{"compound": "TaW7", "space_group": "P-4m2", "method": "GGA-PBEsol", "unit cell volume [Å³]": 129.4, "number of formula units Z": 1}
{"compound": "ScAgGa", "space_group": "Cmcm", "method": "r2SCAN+rVV10", "volume of the unit cell (12 atoms) [Å³]": 218.0}
{"compound": "Ba2MgGa2As4", "space_group": "C2/m", "method": "r2SCAN+rVV10", "unit cell volume (18 atoms) [Å³]": 457.0}
{"compound": "MgCdB4C4", "space_group": "P2/m", "method": "SOGGA", "cell volume V [Å³]": 98.46, "number of formula units Z": 1}